Calculated properties

La2YAuTe5 (space group Cmc21) by r2SCAN+rVV10 -> electrons per atom (filled shells, La 5d) 1.9, electrons per atom (filled shells, La 4f) 0.2, band centre from the valence band top (filled shells, La 4f) -2.08 eV, electrons per atom (filled shells, Y 4d) 2.0, electrons per atom (filled shells, Au 5d) 9.7, band centre from the valence band top (filled shells, Au 5d) -4.58 eV
Sr2IrPd3Sn4 (space group P-4m2) by r²SCAN -> elastic constant (C11) 120 GPa, elastic constant (C12) 48.1 GPa, elastic constant (C13) 78.7 GPa, elastic constant (C33) 123 GPa, elastic constant (C44) 29.4 GPa, elastic constant (C66) 12.0 GPa
Ag2PdBr8 (space group C2/m) by r2SCAN+rVV10 -> energy above hull 82 meV/atom, cohesive energy 2.28 eV/atom, density 4.73 g/cm³
WMoF6 (space group R-3) by r2SCAN+U -> effective density of valence states at 300 K 2.6e+20 per cm³, distance to the next valence band of its spin 0.08 eV, distance to the valence top of the other spin 0.87 eV